| formula | symmetry | system | method | result |
|---|---|---|---|---|
| pseudowollastonite-type barium germanate | - | Co incorporated on the Ge sublattice (Co_Ge), Wyckoff site 8f, x = 0.12, y = 0.46, z = 0.25, optimal growth conditions for forming this defect | r²SCAN with HSE06 band edges | ΔEf(q = +2) with the Fermi energy at the VBM -0.65 eV; ΔEf(q = -1) with the Fermi energy at the VBM 3.51 eV; ΔEf(q = -2) with the Fermi energy at the VBM 8.43 eV |
| UAl2 | Fd-3m | (100) surface, ending in half a plane of Al over U | r2SCAN meta-GGA | mean in-plane tensile surface stress 1.5 N/m |
| ordered PtCoGe0.5Si1.5 | #6 | - | DFT (PBEsol) | average DOS within approximately ±0.2 eV of the Fermi level 0.232 states/eV per atom |
| CaMnZr2N4 | #63 | - | r2SCAN meta-GGA | product of resistivity and electron mean free path along the least favourable axis 153 ×10⁻¹⁶ Ω m² |
| strontium scandate (SrSc2O4) | #40 | -0.5% equibiaxial strain in (010) | HISS | computed band gap Eg 5.71 eV |
| SnPbGe4Si10 | Amm2 | - | DFT (PBEsol) | atomic volume 22.5 Å3/atom |
| NdIrGe | Pnma | (101) surface | r2SCAN meta-GGA | workfunction 2.63 eV |
| Bi2PdHfSe6 | #2 | - | r²SCAN+rVV10 | atomic volume 27.2 Å3/atom |
| SrTa4O8 | Cm | - | r2SCAN meta-GGA | Ep,mid/Ep,max of the three principal plasma energies 0.93; integrated solar absorptance A_sol of an optically flat surface 71 %; visible light transmittance of a film 200 nm thick 8 %; plasmonic FOM (−Re ε/Im ε) at 555 nm 0.00; optical reflectance for 555 nm light 14 %; reflectance difference between polarizations at 555 nm 7 points |
| Ba3B2S6 | #15 | - | r²SCAN+rVV10 and r²SCAN | αe 2.75; polaron binding energy for electrons 79 meV; polaron effective mass m*p (electron) 1.7 m_0; hole Fröhlich parameter αh 4.09; hole polaron binding energy 118 meV |
| Co3Pd | #44 | - | DFT (PBEsol) | formation energy from the elements 0.08 eV atom⁻¹ |
| Mg2GaPN4 | Pmn21 | C on N's site, site 4b at 0.22 0.81 0.09 | r²SCAN with HSE06 band edges | FWHM at room temperature of the luminescence from electron capture by a centre of charge 0 0.60 eV |
| alpha-quartz silica | #154 | Li–Al defect pair (Li_i–Al_Si) | r2SCAN meta-GGA | binding energy Eb (positive if bound) for (Al_Si-Li_i)^{+} formed from Al_Si^{0} + Li_i^{+} 0.37 eV; binding energy Eb (positive if bound) for (Al_Si-Li_i)^{0} formed from Al_Si^{-} + Li_i^{+} 1.34 eV |
| LaCoIrGe2 | #119 | - | r2SCAN meta-GGA | magnetization M 0.00 μB/atom |
| In4Sn3Pb | #21 | - | DFT (PBEsol) | average DOS within approximately ±0.4 eV of the Fermi level 0.494 states/eV per atom; mixing enthalpy with respect to I41/amd InSn and I41/amd InPb 1.872 meV/atom |
| SnTe3 | #123 | (110) surface, slab thickness = 9.4 Å | r2SCAN meta-GGA | nearest-neighbor distance averaged over all atoms 3.052 Å; distance between the top and bottom atomic planes of the slab 6.218 Å; shortest interatomic distance 3.007 Å |